First-principles data

| compound | space group | system | functional | remark | result |
|---|---|---|---|---|---|
| Fe3TiSb2(PO4)6 | P1, no. 1 | - | HSE06 hybrid DFT | - | calculated minimum direct band gap 1.02 eV; calculated band gap with SOC 1.01 eV |
| platinum digermanide/3C-SiC(110) | - | - | r2SCAN meta-GGA | - | interfacial energy per unit area (γ_int) 1.72 J/m² |
| zirconium trisulfide | P2_1/m, no. 11 | +1% uniaxial strain along [100] | GFN1-xTB (tight binding) | doubtful: it relaxed to a cell whose proportions differ from the given one's by over 8% | atomic volume 19.1 Å³ per atom |
| La2SiO4(CO3) | P-1 | at 600 K | r2SCAN meta-GGA | - | phonon frequency at which cumulative κ_lat reaches 50% of the total 58 cm⁻¹; phonon frequency at which cumulative κ_lat reaches 90% of the total 383 cm⁻¹ |
| K5V3O10 | P4_12_12, no. 92 | - | r2SCAN meta-GGA | - | atomic volume 17.2 Å³ per atom |
| C15 TaV2 (211) | Fd-3m, no. 227 | - | r2SCAN meta-GGA | - | E_vac − EF 4.03 eV |
| interface between crystalline HfTaC2 and a-ZrO2 | - | - | r2SCAN with HSE06 band edges | a learned potential made the glass; doubtful | p-type Schottky barrier 3.92 eV |
| SrPd4Sn12 | Im-3 | - | r2SCAN meta-GGA | - | average volume of strontium atoms by Bader partitioning 21.0 Å^3; average volume of palladium atoms by Bader partitioning 22.0 Å^3; average volume of tin atoms by Bader partitioning 26.4 Å^3 |
| Na2MgP2O7 | R32, no. 155 | - | r2SCAN meta-GGA | - | electron eff. mass (ab plane) 0.58 m_0; me*[001] 0.59 m_0 |
| ZrIn2Zn | I4/mmm, no. 139 | - | r2SCAN meta-GGA | - | formation enthalpy -0.24 eV/atom |
| VNiRuAl | F-43m | - | r2SCAN meta-GGA | - | V-3d N(EF) per eV per V atom 0.46; Ni-3d N(EF) per eV per Ni atom 0.093; Ru-4d N(EF) per eV per Ru atom 0.19; Al-3p N(EF) per eV per Al atom 0.086 |
| HgCdTeS | R3m | - | r2SCAN+rVV10 | - | minimum Hg–S interatomic distance 2.55 Å; minimum Cd–S interatomic distance 2.61 Å; minimum Hg–Te interatomic distance 2.77 Å |
| rubidium metaarsenite | Pbcm, no. 57 | at 300 K | r2SCAN meta-GGA | - | heat-carrier mean free path (median) 9.5 nm; median group velocity vg of the heat carriers 2.2 km/s; median phonon lifetime (heat-carrying modes) 4.7 ps |
| ZrSe5 (021) | Cmcm, no. 63 | Se termination above Se, Zr and Se and, on the other side, Se termination above Se, Se, Zr, Se and Se | r2SCAN+rVV10 | - | mean specific surface energy 0.34 J/m²; average tensile surface stress (τ11 + τ22)/2 0.3 N/m |
| monoclinic zinc metavanadate (201) deposited on monoclinic vanadium pentoxide (001) | - | - | r2SCAN+rVV10 with HSE06 band edges | - | valence band discontinuity ΔEv (positive if higher in ZnV2O6) 0.693 eV; conduction band discontinuity ΔEc (positive if higher in ZnV2O6) 1.44 eV |
| Gd3S4 | I-43d, no. 220 | - | r2SCAN meta-GGA | - | calculated band gap 0.00 eV |
| Hf3ZnO | Cmcm, no. 63 | - | r2SCAN meta-GGA | - | elastic modulus c44 62.7 GPa; elastic modulus c55 111 GPa; elastic modulus c66 140 GPa |
| Zn2InSb2 | I4/mmm, no. 139 | - | r2SCAN+rVV10 | - | Re(ε) at 633 nm 6.7; dielectric loss factor ε″ at 633 nm wavelength 20 |
| R-3m YOF(0001) on P-3m1 SrZn2As2(0001) | - | - | r2SCAN+rVV10 with HSE06 band edges | - | valence band discontinuity ΔEv (positive if higher in YOF) -3.50 eV; conduction band discontinuity ΔEc (positive if higher in YOF) 2.07 eV |
| Cs2CaTa2O7 | I4/mmm | - | r2SCAN meta-GGA | - | effective mass of holes in the a–b plane 2.1 m_0 |
| a-Ta28.57O71.43 | - | Se substituting for O, mean over sites | HSE06 hybrid DFT | this method failed its lab check; a learned potential made the glass | effective correlation energy U for charge state +1 -0.88 eV; effective correlation energy U for charge state 0 2.29 eV |
| ZnAlSbTe | R3m | Sb vacancy | r2SCAN+rVV10 with HSE06 band edges | further charges may be stable | (+/3+) CTL above the VBM 0.01 eV; (+/3+) CTL below the CBM 2.04 eV; (0/+) CTL above the VBM 0.67 eV; (0/+) CTL below the CBM 1.38 eV; (-/0) CTL above the VBM 0.77 eV; (-/0) CTL below the CBM 1.28 eV |
| La5Mg2Sn | I4/mmm | - | r2SCAN meta-GGA | - | distance between nearest lanthanum atoms 3.49 Å; minimum La–Mg interatomic distance 3.49 Å; minimum La–Sn interatomic distance 3.49 Å |
| HgZnSe2 | Pna21 | interstitial H, in the growth that favours it most | r2SCAN+rVV10 with HSE06 band edges | - | formation energy at the VBM for charge state +1 0.64 eV; formation energy at the VBM for charge state 0 1.71 eV; formation energy at the VBM for charge state -1 3.55 eV |